DFT results

CrMnSe2 in P4/mmm, No. 123 by DFT (LDA) (remark: another spin order may be lower) => magnetic moment per formula unit 7.62 μB
MgMn3Hg2Te6 in C2, No. 5 by DFT-HSE06 (remark: another spin order may be lower) => net magnetic moment 15.0 μB/formula unit
Rh2Ni3 in Immm, No. 71 by r2SCAN+rVV10 => magnetic moment 4.49 μB per formula unit
Tb6Zr6N11 in R-3m, No. 166 by DFT-r2SCAN (remark: 4f moments left out; the magnetic order is undecided) => total magnetic moment 0.56 μB/formula unit
Th3SbN3F3 in R3m by r2SCAN+rVV10 => total magnetic moment 0.00 μB per formula unit
cuprous hexafluoroantimonate in R-3, No. 148 by TASK => total magnetic moment 0.05 μB/formula unit
LuInO3 in Ibca by r2SCANh => net magnetic moment 0.00 μB/formula unit
LiInMo4S8 in F-43m, No. 216 by DFT-r2SCAN => magnetic moment 0.00 μB/formula unit